Computed values

Task: estimate the PBEsol result for ScInZnSe3 (space group No. 63) (+2% biaxial strain in the (010) plane, other dimensions held) (remark: doubtful).
Answer: relative permittivity εr (electronic contribution, averaged over directions) 10.52 and directionally averaged long-wavelength refractive index 3.244

Q: What does HSE06 give for a Gd atom occupying a Cd lattice site in CdZn2Te3 (space group No. 9) (remark: 4f levels left out)?
A: The charge-state transition level (+/0) referenced to the VBM is 2.00 eV and the charge-state transition level (+/0) under the CBM is 0.01 eV.

Q: What does r2SCAN give for CrTiN (space group P4/nmm)?
A: The intensity reflection coefficient at 450 nm is 53 %, the intensity reflection coefficient at 550 nm is 51 %, the intensity reflection coefficient at 633 nm is 50 % and the intensity reflection coefficient at 650 nm is 49 %.

Q: What does r2SCAN give for SrY2PdO6 (space group No. 14)?
A: The principal EFG component Vzz at the Y site is -9.59 ×10²¹ V/m², the asymmetry parameter η of the Y EFG tensor is 0.90, the principal EFG component Vzz at the Sr site is -14.5 ×10²¹ V/m², the asymmetry parameter η of the Sr EFG tensor is 0.54, the Sr quadrupolar coupling constant CQ (absolute value) is 107 MHz and the highest Sr NQR frequency is 17.4 MHz.